FeLaCN (P4/nmm) was studied in r²SCAN, where its relative change in magnetic moment per unit volumetric strain, (dM/M)/(dV/V) equals 1.37 and its bulk modulus equals 162 GPa.

Ag7Au5 (Pmm2) was studied in r²SCAN, where its Drude plasma frequency equals 7.86 eV, its Fermi velocity vF (rms) equals 12.6 ×10⁵ m/s, its resistivity–mean free path product (ρλ) equals 10.3 ×10⁻¹⁶ Ω m², its lowest plasma frequency ωp equals 7.44 eV, its ωp,max equals 8.47 eV and its figure of merit ρλ along the optimal transport axis equals 8.77 ×10⁻¹⁶ Ω m².

K3BiCd2O6 (C2/m) was studied in r²SCAN, where its V/N equals 15.2 Å³/atom.

Pt2Zr3Sc (Pmc2_1) was studied in r²SCAN, where its intensity reflection coefficient at 450 nm equals 46 %, its intensity reflection coefficient at 550 nm equals 47 %, its intensity reflection coefficient at 633 nm equals 50 % and its intensity reflection coefficient at 650 nm equals 51 %.

LaNiAuAl5 (Imm2) was studied in r²SCAN, where its V/N equals 18.2 Å³/atom.

Within r²SCAN, neutral Se on the S site (SeS) (site 7 of 7) in ordered W0.25Mo0.75S1.75Se0.25 (Cm) (24-atom cell, chemical potentials of the pure elements) (remark: doubtful: it includes the strain energy of another functional's geometry) is found to have a defect formation enthalpy ΔHf of 0.47 eV.

the W(110)–fluorite-structured SrF2(110) interface was studied in r2SCAN+rVV10 with HSE06 band edges, where its Schottky barrier to the conduction band equals 3.10 eV.

Within r2SCAN+rVV10, C18H28Br2 (P-1) is found to have a formation energy from the elements of -0.13 eV atom⁻¹.

Within r²SCAN, Cs2H2FCl3 (Fmm2) (+1.2% [100] uniaxial strain) is found to have a V/N of 28.3 Å³/atom.

GeSi2As3 (C2/m) was studied in r2SCAN+rVV10, where its elastic stiffness C11 equals 38.0 GPa, its elastic stiffness C12 equals 25.3 GPa, its elastic stiffness C13 equals 19.4 GPa, its elastic stiffness C22 equals 146 GPa, its elastic stiffness C23 equals 13.4 GPa and its elastic stiffness C33 equals 93.8 GPa.

HfInCuS3 (P2_1/m) was studied in r2SCAN shifted to the HSE06 gap, where its calculated onset–gap separation (E_onset − E_gap) equals 0.43 eV, its E_onset (direct absorption, α = 10/μm) equals 2.78 eV, its α_direct at λ = 589 nm equals 1.9 per μm and its η_max of an ideal 0.5 μm thick solar cell (direct transitions only) equals 18.4 %.

LaAs2 (I41/amd) was studied in r²SCAN, where its barycentre of the filled part of the As 4p band referenced to the Fermi energy equals -3.02 eV.